SnGeTe$_{2}$ (space group Pnma, orthorhombic) / r2SCAN+rVV10 / ⟨q$_{Bader}$⟩(Sn) 0.63 e / ⟨q$_{Bader}$⟩(Ge) 0.42 e / ⟨q$_{Bader}$⟩(Te) -0.53 e
Na$_{4}$B$_{2}$O$_{5}$ (space group C2/c, monoclinic) / r2SCAN / ⟨q$_{Bader}$⟩(Na) 0.87 e / ⟨q$_{Bader}$⟩(B) 2.39 e / ⟨q$_{Bader}$⟩(O) -1.65 e